DFT results

compound, symmetry, system, method, remark, result, observed
V3Ir3Pt2, Immm, -, DFT-r2SCAN, -, shortest V–Ir bond length 2.65 Å; minimum Pt–Pt interatomic distance 2.68 Å, -
ordered Hf0.75Ti0.25S2, #12, -, DFT-r2SCAN, doubtful, Tr(κ_L)/3 at 300 K 2.745 W m⁻¹ K⁻¹; Tr(κ_L)/3 at 300 K with zero isotopic mass variance 2.752 W m⁻¹ K⁻¹, -
Mn3Ge, Pm-3n, -, MACE-MPA-0 (machine-learned potential), -, enthalpy of formation -0.07 eV/atom, -
Rb2ZrF6, #164, -, revPBE, without LO-TO splitting, highest Γ-point phonon frequency 539 1/cm, -
La2O2(CO3), #15, -, DFT-HSE06, -, "theoretical smallest direct band-gap energy E_g,dir 5.47 eV; theoretical band gap in the presence of spin-orbit coupling 5.47 eV", -
YbAl2As2O7, #155, -, DFT-r2SCAN, -, enthalpy of formation -2.47 eV/atom, -
CsOsO4, #88, -, DFT-r2SCAN, -, enthalpy of formation -1.39 eV/atom, -
MnZnSn2O6, R3, -, PBEsol+SOC, -, net magnetization 0.50 μB/atom, -
Ag(111)/Mg3Nb6O11(0001) interface, -, -, r2SCAN+rVV10, -, shortest nearest-neighbor distance across the interface 2.70 Å; interfacial dipole energy 1.02 eV, -
V2CrCo, P4/mmm, -, DFT-r2SCAN, -, net magnetization 0.30 μB/atom, -
NiRu3Sb12, #148, -, r2SCAN+rVV10, -, N(E_F) including spin-orbit coupling 0.59 per eV per atom, -
MgYSn2, #123, +0.75% shear strain between [001] and [110], DFT-r2SCAN, -, average distance from each atom to its closest neighbor 3.218 Å; shortest Sn–neighbor distance in the first coordination shell 3.218 Å; maximum first-shell Sn–neighbour separation r_max 3.362 Å, -
MgNb2Ru3, #123, -, DFT-r2SCAN, -, magnitude of e²qQ/h at the Nb site 25.3 MHz; max. NQR freq. (Nb) 4.21 MHz, -
SrTi/a-ZrO2 stack, -, -, r2SCAN with HSE06 band edges, a learned potential made the glass; doubtful, p-type Schottky barrier 4.355 eV, -
YNi5P2, #71, -, DFT-r2SCAN, -, elastic constant C11 266 GPa; elastic constant C12 114 GPa; elastic constant C13 129 GPa; elastic constant C22 364 GPa; elastic constant C23 93.8 GPa; elastic constant C33 295 GPa, -
ZnTe(110)/PbTi3O7(100) interface, -, -, r2SCAN+rVV10, -, ideal work of separation 0.275 J/m2; shortest nearest-neighbor distance across the interface 1.99 Å; interfacial dipole energy 0.791 eV, -
CsCaBr3, I4/mcm, -, r2SCAN+rVV10, -, energy above hull (E_hull) 0.0 meV/atom; cohesive energy (E_coh) 3.74 eV/atom; ρ_calc 3.81 g/cm³, CsCaBr3 (Pm-3m): density = 3.72 g/cm³ (Eu2+-doped)
α-SnO, #129, F_{O}-F_{O}, DFT-HSE06, shallow levels aren't counted, lowest-energy charge state throughout the bandgap 2 e, -
Cu4Zr7S16, #160, "point defect N_{S}, site 3a at 0 0 0.43", r2SCAN with HSE06 band edges, -, (0/-) thermodynamic transition level above the valence band edge 0.02 eV; (0/-) thermodynamic transition level below the conduction band edge 1.07 eV, -
Ti4Mo3Ni, Pmmm, -, DFT-r2SCAN, -, theoretical band gap 0.00 eV, -
Cu3Ga2Al, #123, -, DFT-HSE06, -, frequency of the lowest Γ-point optical mode (negative values denote imaginary frequencies) 84.46 1/cm, -
Cs3Cu3Sb2O8, #166, -, DFT-r2SCAN, -, ρ_calc 4.69 g/cm³; ΔE vs. competing phases 114 meV/atom; cohesive energy (E_coh) 3.86 eV/atom, -
NaMn(SO4)2, C2/m, -, r2SCAN+U, -, energy above hull (E_hull) 0.0 meV/atom; ρ_calc 3.07 g/cm³, -
Y6Zn2Ga, #71, -, DFT-r2SCAN, -, worst-axis ρ_0λ 48.5 ×10⁻¹⁶ Ω m², -
C9H7AgN2, P21, "S on N's site, site 2a at 0.02 0.51 0.29", r2SCAN+rVV10 with HSE06 band edges, -, (+/0) thermodynamic transition level above the valence band edge 1.88 eV; (+/0) thermodynamic transition level below the conduction band edge 1.89 eV; (0/-) thermodynamic transition level above the valence band edge 3.42 eV; (0/-) thermodynamic transition level below the conduction band edge 0.35 eV, -
Sc4Ni2In3Si, #38, -, DFT-r2SCAN, -, ρ_calc 5.79 g/cm³; ΔE vs. competing phases 70 meV/atom; cohesive energy (E_coh) 4.33 eV/atom; DOS at E_F 0.56 per eV per atom, -
U2BiN2, I4/mmm, "(101) surface, 7.4 Å film", DFT-r2SCAN, -, net magnetization 0.65 μB/atom, -
Se8S, #5, -, DFT-HSE06, -, "theoretical smallest direct band-gap energy E_g,dir 1.89 eV", -
Nb3MoGa2C2, #156, -, DFT-r2SCAN, -, worst-axis ρ_0λ 55.4 ×10⁻¹⁶ Ω m², -
MgNi2RuC, #123, -, DFT-r2SCAN, -, worst-axis ρ_0λ 98.3 ×10⁻¹⁶ Ω m², -
NaAgFeF6, P42nm, -, r2SCAN+U, -, enthalpy of formation -2.28 eV/atom, -
WFeIr2, #139, -, DFT-r2SCAN, -, N(E_F) including spin-orbit coupling 0.53 per eV per atom; E_coh with spin-orbit coupling 6.49 eV/atom, -